Computed values

Crystal & Space group & Case & Method & Remark & Result \\
\hline
rock-salt CdS & Fm-3m & Y on Cd's site & r2SCAN with HSE06 band edges & Its formation energy is below zero at every Fermi level, so either the crystal takes up this defect in bulk, or a competing phase that would limit it isn't listed & transition level above valence band (+1/0) 1.23 eV; transition level below conduction band (+1/0) 0.00 eV \\
AlP0.875Sb0.125/Al0.1875Ga0.8125As on GaAs(001) & - & - & HSE06 + SOC & - & electron barrier from the first layer into the second 0.365 eV; hole barrier from the first layer into the second -0.434 eV; calculated first layer's gap 1.603 eV; calculated second layer's gap 1.534 eV \\
Mg3Cd2ZnSe6 & P3m1 & - & GGA-PBEsol & doubtful & mean electronic relative permittivity 6.066; long-wavelength refractive index (mean over directions) 2.463 \\
tetragonal Ba3Nb2O7 & I4/mmm & - & r²SCAN & - & free path beyond which half of the heat is carried at 300 K by the Boltzmann equation in r2SCAN 50.5 nm; share of the heat-carrying phonons' scattering that is by four-phonon collisions at 300 K by the Boltzmann equation in r2SCAN 6.8 % \\